DFT results

compound; symmetry; functional; result
Co3PdSb12; R-3; r2SCAN meta-GGA; 15 component of the elastic stiffness tensor in Voigt notation -3.4 GPa
ZnPdF6; R-3; r2SCAN meta-GGA; "11 component of the elastic stiffness tensor in Voigt notation 69.0 GPa; 12 component of the elastic stiffness tensor in Voigt notation 7.2 GPa; 13 component of the elastic stiffness tensor in Voigt notation 39.3 GPa; 33 component of the elastic stiffness tensor in Voigt notation 101 GPa; 44 component of the elastic stiffness tensor in Voigt notation 46.9 GPa; 14 component of the elastic stiffness tensor in Voigt notation -19.7 GPa"
Ca2RhPtSn4; Amm2; r2SCAN meta-GGA; "11 component of the elastic stiffness tensor in Voigt notation 105 GPa; 12 component of the elastic stiffness tensor in Voigt notation 83.9 GPa; 13 component of the elastic stiffness tensor in Voigt notation 41.1 GPa; 22 component of the elastic stiffness tensor in Voigt notation 141 GPa; 23 component of the elastic stiffness tensor in Voigt notation 42.1 GPa; 33 component of the elastic stiffness tensor in Voigt notation 102 GPa"
K2TcI6; P2_1/c; r²SCAN+rVV10; "11 component of the elastic stiffness tensor in Voigt notation 19.7 GPa; 12 component of the elastic stiffness tensor in Voigt notation 10.2 GPa; 13 component of the elastic stiffness tensor in Voigt notation 13.4 GPa; 22 component of the elastic stiffness tensor in Voigt notation 19.1 GPa; 23 component of the elastic stiffness tensor in Voigt notation 12.5 GPa; 33 component of the elastic stiffness tensor in Voigt notation 20.8 GPa"
ZrTaSn; I4/mmm; r2SCAN meta-GGA; "11 component of the elastic stiffness tensor in Voigt notation 164 GPa; 12 component of the elastic stiffness tensor in Voigt notation 146 GPa; 13 component of the elastic stiffness tensor in Voigt notation 93.5 GPa; 33 component of the elastic stiffness tensor in Voigt notation 253 GPa; 44 component of the elastic stiffness tensor in Voigt notation 49.3 GPa; 66 component of the elastic stiffness tensor in Voigt notation 141 GPa"
RhSb2O6; P4_2/mnm; r2SCAN meta-GGA; "11 component of the elastic stiffness tensor in Voigt notation 242 GPa; 12 component of the elastic stiffness tensor in Voigt notation 179 GPa; 13 component of the elastic stiffness tensor in Voigt notation 151 GPa; 33 component of the elastic stiffness tensor in Voigt notation 408 GPa; 44 component of the elastic stiffness tensor in Voigt notation 81.7 GPa; 66 component of the elastic stiffness tensor in Voigt notation 170 GPa"
Cu4O3; I4_1/amd; r2SCAN meta-GGA; "11 component of the elastic stiffness tensor in Voigt notation 196 GPa; 12 component of the elastic stiffness tensor in Voigt notation 68.4 GPa; 13 component of the elastic stiffness tensor in Voigt notation 131 GPa; 33 component of the elastic stiffness tensor in Voigt notation 272 GPa; 44 component of the elastic stiffness tensor in Voigt notation 13.4 GPa; 66 component of the elastic stiffness tensor in Voigt notation 8.9 GPa"
Pt5Al3; Pbam; r2SCAN meta-GGA; "11 component of the elastic stiffness tensor in Voigt notation 339 GPa; 12 component of the elastic stiffness tensor in Voigt notation 146 GPa; 13 component of the elastic stiffness tensor in Voigt notation 185 GPa; 22 component of the elastic stiffness tensor in Voigt notation 311 GPa; 23 component of the elastic stiffness tensor in Voigt notation 183 GPa; 33 component of the elastic stiffness tensor in Voigt notation 315 GPa"
Mg2Au9; C2/m; r2SCAN meta-GGA; 46 component of the elastic stiffness tensor in Voigt notation 4.4 GPa
Ag5Zn2Ga2; P-1; r2SCAN meta-GGA; "24 component of the elastic stiffness tensor in Voigt notation 5.7 GPa; 25 component of the elastic stiffness tensor in Voigt notation 3.9 GPa; 26 component of the elastic stiffness tensor in Voigt notation -8.4 GPa; 34 component of the elastic stiffness tensor in Voigt notation 2.8 GPa; 35 component of the elastic stiffness tensor in Voigt notation 3.1 GPa; 36 component of the elastic stiffness tensor in Voigt notation -6.2 GPa"
Sr4Pt3Cu; Pmm2; r2SCAN meta-GGA; "44 component of the elastic stiffness tensor in Voigt notation 28.7 GPa; 55 component of the elastic stiffness tensor in Voigt notation 24.0 GPa; 66 component of the elastic stiffness tensor in Voigt notation 29.1 GPa"
CaPtAu; Imma; r2SCAN meta-GGA; "11 component of the elastic stiffness tensor in Voigt notation 177 GPa; 12 component of the elastic stiffness tensor in Voigt notation 72.9 GPa; 13 component of the elastic stiffness tensor in Voigt notation 106 GPa; 22 component of the elastic stiffness tensor in Voigt notation 197 GPa; 23 component of the elastic stiffness tensor in Voigt notation 92.9 GPa; 33 component of the elastic stiffness tensor in Voigt notation 169 GPa"
Sr2InTaO6; Fm-3m; r2SCAN meta-GGA; "11 component of the elastic stiffness tensor in Voigt notation 310 GPa; 12 component of the elastic stiffness tensor in Voigt notation 94.4 GPa; 44 component of the elastic stiffness tensor in Voigt notation 74.7 GPa"
Hf3TaN; Pm-3m; r2SCAN meta-GGA; "11 component of the elastic stiffness tensor in Voigt notation 281 GPa; 12 component of the elastic stiffness tensor in Voigt notation 123 GPa; 44 component of the elastic stiffness tensor in Voigt notation 122 GPa"
La5Ge2C2; Pbam; r2SCAN meta-GGA; "44 component of the elastic stiffness tensor in Voigt notation 40.8 GPa; 55 component of the elastic stiffness tensor in Voigt notation 39.5 GPa; 66 component of the elastic stiffness tensor in Voigt notation 21.3 GPa"
ZnIn5Te8; C2; r²SCAN+rVV10; "11 component of the elastic stiffness tensor in Voigt notation 33.1 GPa; 12 component of the elastic stiffness tensor in Voigt notation 21.4 GPa; 13 component of the elastic stiffness tensor in Voigt notation 10.8 GPa; 22 component of the elastic stiffness tensor in Voigt notation 34.1 GPa; 23 component of the elastic stiffness tensor in Voigt notation 19.3 GPa; 33 component of the elastic stiffness tensor in Voigt notation 33.0 GPa"
La2CoAl8; P4/mmm; r2SCAN meta-GGA; "11 component of the elastic stiffness tensor in Voigt notation 168 GPa; 12 component of the elastic stiffness tensor in Voigt notation 38.4 GPa; 13 component of the elastic stiffness tensor in Voigt notation 32.2 GPa; 33 component of the elastic stiffness tensor in Voigt notation 170 GPa; 44 component of the elastic stiffness tensor in Voigt notation 58.0 GPa; 66 component of the elastic stiffness tensor in Voigt notation 64.4 GPa"
Sc2ZrPd4Ge4; Immm; r2SCAN meta-GGA; "44 component of the elastic stiffness tensor in Voigt notation 62.6 GPa; 55 component of the elastic stiffness tensor in Voigt notation 55.9 GPa; 66 component of the elastic stiffness tensor in Voigt notation 76.4 GPa"
Ni2GaS3; Cc; r²SCAN+U and PBEsol+U; "44 component of the elastic stiffness tensor in Voigt notation 25.5 GPa; 55 component of the elastic stiffness tensor in Voigt notation 28.8 GPa; 66 component of the elastic stiffness tensor in Voigt notation 28.2 GPa; 15 component of the elastic stiffness tensor in Voigt notation 13.0 GPa; 25 component of the elastic stiffness tensor in Voigt notation -12.7 GPa; 35 component of the elastic stiffness tensor in Voigt notation -7.8 GPa"
ZrRh; Cmcm; r2SCAN meta-GGA; "44 component of the elastic stiffness tensor in Voigt notation 91.7 GPa; 55 component of the elastic stiffness tensor in Voigt notation 68.1 GPa; 66 component of the elastic stiffness tensor in Voigt notation 43.7 GPa"
Sr6GaSi2; Immm; r2SCAN meta-GGA; "44 component of the elastic stiffness tensor in Voigt notation 16.2 GPa; 55 component of the elastic stiffness tensor in Voigt notation 13.7 GPa; 66 component of the elastic stiffness tensor in Voigt notation 19.9 GPa"
CaFeAl9; P6_3/mmc; r2SCAN meta-GGA; "11 component of the elastic stiffness tensor in Voigt notation 90.7 GPa; 12 component of the elastic stiffness tensor in Voigt notation 69.4 GPa; 13 component of the elastic stiffness tensor in Voigt notation 61.9 GPa; 33 component of the elastic stiffness tensor in Voigt notation 169 GPa; 44 component of the elastic stiffness tensor in Voigt notation 57.8 GPa"
Sr2PtGe; P2_1/m; r2SCAN meta-GGA; "11 component of the elastic stiffness tensor in Voigt notation 80.2 GPa; 12 component of the elastic stiffness tensor in Voigt notation 35.3 GPa; 13 component of the elastic stiffness tensor in Voigt notation 31.5 GPa; 22 component of the elastic stiffness tensor in Voigt notation 99.5 GPa; 23 component of the elastic stiffness tensor in Voigt notation 20.0 GPa; 33 component of the elastic stiffness tensor in Voigt notation 72.3 GPa"
Y2RuGeSi; C2/m; r2SCAN meta-GGA; "44 component of the elastic stiffness tensor in Voigt notation 66.8 GPa; 55 component of the elastic stiffness tensor in Voigt notation 53.8 GPa; 66 component of the elastic stiffness tensor in Voigt notation 82.1 GPa; 15 component of the elastic stiffness tensor in Voigt notation -11.4 GPa; 25 component of the elastic stiffness tensor in Voigt notation -2.7 GPa; 35 component of the elastic stiffness tensor in Voigt notation 10.0 GPa"
BaS2; C2/c; r²SCAN+rVV10; 46 component of the elastic stiffness tensor in Voigt notation 3.8 GPa
Y2AlGe3; Pnma; r2SCAN meta-GGA; "44 component of the elastic stiffness tensor in Voigt notation 57.3 GPa; 55 component of the elastic stiffness tensor in Voigt notation 33.9 GPa; 66 component of the elastic stiffness tensor in Voigt notation 64.2 GPa"
Y3NiIn5; P-62m; r2SCAN meta-GGA; "11 component of the elastic stiffness tensor in Voigt notation 128 GPa; 12 component of the elastic stiffness tensor in Voigt notation 47.0 GPa; 13 component of the elastic stiffness tensor in Voigt notation 50.4 GPa; 33 component of the elastic stiffness tensor in Voigt notation 118 GPa; 44 component of the elastic stiffness tensor in Voigt notation 65.4 GPa"
Y2IrZn; P21/m; r2SCAN meta-GGA; "11 component of the elastic stiffness tensor in Voigt notation 116 GPa; 12 component of the elastic stiffness tensor in Voigt notation 80.1 GPa; 13 component of the elastic stiffness tensor in Voigt notation 58.7 GPa; 22 component of the elastic stiffness tensor in Voigt notation 123 GPa; 23 component of the elastic stiffness tensor in Voigt notation 80.1 GPa; 33 component of the elastic stiffness tensor in Voigt notation 109 GPa"
C26H48Cl2P2Pd; P1; r²SCAN+rVV10; "11 component of the elastic stiffness tensor in Voigt notation 17.0 GPa; 12 component of the elastic stiffness tensor in Voigt notation 9.7 GPa; 13 component of the elastic stiffness tensor in Voigt notation 9.0 GPa; 22 component of the elastic stiffness tensor in Voigt notation 18.2 GPa; 23 component of the elastic stiffness tensor in Voigt notation 9.6 GPa; 33 component of the elastic stiffness tensor in Voigt notation 20.6 GPa"
Ba3In4O9; R32; r2SCAN meta-GGA; "11 component of the elastic stiffness tensor in Voigt notation 209 GPa; 12 component of the elastic stiffness tensor in Voigt notation 89.6 GPa; 13 component of the elastic stiffness tensor in Voigt notation 62.7 GPa; 33 component of the elastic stiffness tensor in Voigt notation 238 GPa; 44 component of the elastic stiffness tensor in Voigt notation 28.4 GPa; 14 component of the elastic stiffness tensor in Voigt notation -2.5 GPa"
Zr5Se4; I4/m; r2SCAN meta-GGA; 16 component of the elastic stiffness tensor in Voigt notation 12.7 GPa
CoAlW2O8; P-1; r²SCAN+U; "44 component of the elastic stiffness tensor in Voigt notation 66.7 GPa; 55 component of the elastic stiffness tensor in Voigt notation 99.8 GPa; 66 component of the elastic stiffness tensor in Voigt notation 84.6 GPa; 14 component of the elastic stiffness tensor in Voigt notation -3.2 GPa; 15 component of the elastic stiffness tensor in Voigt notation -1.4 GPa; 16 component of the elastic stiffness tensor in Voigt notation -25.1 GPa"